ordered GeS0.5Se0.5 (P4/nmm, #129)
functional: r²SCAN
cell volume: 179.6 Å³
number of atoms in the cell: 8

CsRhTiS3 (P21/m)
functional: r²SCAN
cell volume V (Z = 2): 280.9 Å³
volume per atom: 23.41 Å³

Sc2SeS (P63/mmc, #194)
functional: PBEsol
cell volume: 145.9 Å³
number of formula units Z: 2

CuV2Te4 (Pm)
functional: r²SCAN
conventional cell volume: 175.4 Å³
number of formula units Z: 1

Hf2Ir5Mn (Amm2, #38)
functional: PET-OMat-S (machine-learned potential)
unit cell volume: 249.6 Å³
number of formula units Z: 2

Zr10CoBi6 (P-31m, #162)
functional: r²SCAN
unit-cell volume (17 atoms): 389.8 Å³
volume per atom: 22.93 Å³

SrCaMg2In4 (R-3m, #166)
functional: r²SCAN
unit cell volume (hexagonal axes, 24 atoms): 679.0 Å³
volume per atom: 28.29 Å³

Ti2TaNbRu4 (Pmmm, #47)
functional: AM05
unit cell volume: 117.7 Å³
number of formula units Z: 1

Mn2Fe5Pd (P4mm, #99)
functional: PBEsol
cell volume: 92.01 Å³
number of atoms in the cell: 8
volume per atom: 11.50 Å³

Cs2Ag2F9 (P422)
functional: r²SCAN
cell volume V (Z = 1): 281.4 Å³

rock-salt SrO (Fm-3m, #225)
functional: r²SCAN
unit cell volume (Z = 4): 138.1 Å³

TiTa3Os4Ir4Zn3Al (P-43m, #215)
functional: r²SCAN
unit cell volume (16 atoms): 234.2 Å³
volume per atom: 14.64 Å³

Ir4Rh6Ni3Pt (P1, #1)
functional: PBEsol
volume of the unit cell (14 atoms): 184.5 Å³
volume per atom: 13.18 Å³

galena (PbS) (Fm-3m)
functional: PET-MAD (a learned potential that was trained on r²SCAN), at its own relaxed structure and not DFT's
volume of the unit cell: 214.1 Å³
number of formula units Z: 4

BaPdZnIn (R3m, #160)
functional: r²SCAN
unit cell volume (hexagonal axes): 322.6 Å³
number of formula units Z: 3

BaAlGeH (P3m1, #156)
functional: PET-OMAD-S (machine-learned potential)
unit-cell volume (4 atoms): 83.02 Å³

Li2Ga2S3Se (C2, #5)
functional: PET-OMat-S+D3(BJ) (machine-learned potential)
volume of the unit cell: 324.0 Å³
number of formula units Z: 2

CsNaPdH2 (I4mm, #107)
functional: PBEsol
unit-cell volume (Z = 2): 216.6 Å³
volume per atom: 21.66 Å³

BaHfTi2O7 (Imma, #74)
functional: r²SCAN+rVV10
conventional cell volume (44 atoms): 537.4 Å³
volume per atom: 12.21 Å³

Ca7TiN6 (Ibam, #72)
functional: r²SCAN
unit cell volume (56 atoms): 916.2 Å³
volume per atom: 16.36 Å³

Sr3Sn4Sb (I4/mcm, #140)
functional: r²SCAN
unit cell volume (32 atoms): 1030 Å³
volume per atom: 32.18 Å³

BaAuZnIn (R3m, #160)
functional: PBEsol
volume of the unit cell (hexagonal axes): 322.5 Å³
number of formula units Z: 3
volume per atom: 26.88 Å³

CaRh3Ge7 (R-3c, #167)
functional: r²SCAN
unit-cell volume (hexagonal axes, 66 atoms): 1111 Å³

LaMgRu (C2/m, #12)
functional: r²SCAN
unit-cell volume: 284.2 Å³
number of formula units Z: 4
volume per atom: 23.68 Å³

CaAg2HfF8 (Pmmm, #47)
functional: r²SCAN
unit cell volume (12 atoms): 165.8 Å³

SrGaGe (P-6m2)
functional: PBEsol
unit-cell volume: 72.43 Å³
number of atoms in the cell: 3

Zn3Ge3P3SbAs2 (Cm, #8)
functional: HSE06
conventional cell volume: 541.0 Å³
number of atoms in the cell: 24

HfTaMnRu (P4mm)
functional: r²SCAN
conventional cell volume (Z = 1): 62.08 Å³
volume per atom: 15.52 Å³

Mg2Cd3S3Te2 (R3m, #160)
functional: PBEsol
volume of the conventional unit cell (hexagonal axes): 827.6 Å³
number of formula units Z: 3
volume per atom: 27.59 Å³

Ga6AsP4Sb (P1, #1)
functional: HSE06
volume of the unit cell: 266.1 Å³
number of atoms in the cell: 12

FeNi4 (I4/m, #87)
functional: PBEsol
unit cell volume: 105.5 Å³
number of formula units Z: 2

Fr2NbOCl5 (I4mm, #107)
functional: r²SCAN+rVV10
unit-cell volume: 542.7 Å³
number of atoms in the cell: 18